DFT results

Heusler GaHfNi2 by PBEsol with spin–orbit coupling → superconducting temperature at other mu star (0.10) 5.2 K, superconducting temperature at other mu star (0.16) 3.2 K
A-type cerium sesquioxide by r2SCAN+U → elastic constant (C11) 219 GPa, elastic constant (C12) 129 GPa, elastic constant (C13) 86.5 GPa, elastic constant (C33) 143 GPa, elastic constant (C44) 64.4 GPa, elastic constant (C14) 31.8 GPa
K3IrBr6 (space group P21/c) by r2SCAN+rVV10 → nearest neighbours (Ir–Br) 2.50 Å, nearest neighbours (K–Br) 3.13 Å
Pd8YCaB2 (space group P6/mmm) by r2SCAN meta-GGA → plasma frequency 4.11 eV, rms Fermi velocity 6.33 ×10⁵ m/s, resistivity times mean free path 19.7 ×10⁻¹⁶ Ω m², lowest plasma frequency 3.29 eV, highest plasma frequency 5.39 eV, resistivity times mean free path along best axis 12.1 ×10⁻¹⁶ Ω m²
indium antimonide (100)/CuBS2(103) stack by r2SCAN+rVV10 → work of separation 0.63 J/m², shortest distance across 2.58 Å, interface dipole -0.31 eV
CH3O4PZn (space group R-3) by r2SCAN+rVV10 → theoretical least direct gap 5.55 eV
Cu5Pt6Rh (space group Immm) by r2SCAN meta-GGA → unscreened plasma energy of free electrons 3.62 eV, least unscreened plasma energy over polarisations 3.42 eV, plasmonic quality −ε1/ε2 at 633 nm 0.83, sunlight absorbed by an opaque piece 26 %, daylight through a 10 nm film 21 %, width of hyperbolic range 0.00 eV
Pnma GdGaO3(110) on R-3c Al2O3(01-12) by r2SCAN+rVV10 → work of separation 2.29 J/m², shortest distance across 1.78 Å, interface dipole -0.617 eV
ordered Mg0.25Cd0.75Te (space group Amm2), In at the Cd position (In_Cd), Wyckoff position 2a (0, 0, 0.5) by HSE06 hybrid DFT (remark: further charges may be stable) → transition level above valence band (+1/0) 1.90 eV, transition level below conduction band (+1/0) 0.02 eV
In2ZnGeN4 (space group Pc), (210) surface by r2SCAN+rVV10 → surface energy 1.80 J/m²
BeRe2 (space group I4/mcm), (111) surface by r2SCAN meta-GGA → surface energy 3.88 J/m²
VNbZnO6 (space group Cm) by GGA-PBEsol → lowest optical phonon at the zone centre (negative if imaginary) -27.48 cm⁻¹, mean electronic relative permittivity 5.590, long-wavelength refractive index (mean over directions) 2.364
Cu4La (space group I-4m2) by r2SCAN meta-GGA → shear modulus 30.4 GPa, Young's modulus 82.2 GPa, Poisson ratio 0.35, density 7.88 g/cm³, hydrostatic bulk modulus 94.3 GPa, universal anisotropy index 0.10
Au4YLa3 (space group P4/mmm) by r2SCAN meta-GGA → resistivity times mean free path along worst axis 17.4 ×10⁻¹⁶ Ω m²
nickel(110)/calcium metaborate (001) stack by r2SCAN+rVV10 → shortest distance across 1.97 Å, interface dipole 1.13 eV
titanium pyroarsenate (TiAs2O7) (space group C2/c), Ti monovacancy (V_Ti), in the growth environment that most promotes this defect by r2SCAN with HSE06 band edges (remark: further charges may be stable) → formation energy with Fermi level in mid gap 7.32 eV
KCaHfSbO6 (space group F-43m) by r2SCAN meta-GGA → theoretical least direct gap with spin-orbit coupling 4.48 eV
Zr2IrZn (space group P21/m) by r2SCAN meta-GGA → work of adhesion to Ru(0001) by r2SCAN 3.63 J/m², energy of the interface with Ru(0001) by r2SCAN 0.67 J/m², wetting ratio with Ru(0001) by r2SCAN 0.645
Al8CoZn3O16 (space group P-4m2), 300 K by r2SCAN+U → cubic forces at classical thermal displacements percent of harmonic 13, four phonon percent of heat carrying phonons scattering 3, tunnelling percent of conductivity 3
CdB2PbO6 (space group R-3) by r2SCAN+rVV10 → energy of formation -1.94 eV per atom
zinc sulphide (ZnS) (space group R3m), +4.5% biaxial strain in (0001), no Poisson relaxation by GGA-PBEsol → lowest optical phonon at the zone centre (negative if imaginary) 57.89 cm⁻¹
Pt4YLa (space group F-43m) by r2SCAN meta-GGA → unscreened plasma energy of free electrons 3.01 eV, lowest plasmon 12.11 eV, sunlight absorbed by an opaque piece 40 %, daylight through a 10 nm film 17 %, mean interband ε2 from 800 to 2500 nm 47
Ta6CrRu5 (space group Cmmm) by r2SCAN meta-GGA → states at Fermi level with spin-orbit coupling 0.87 per eV per atom, cohesive energy with spin-orbit coupling 6.93 eV/atom
AgAsS (space group Pnma) by r2SCAN+rVV10 → shear modulus 10 GPa, Young's modulus 29 GPa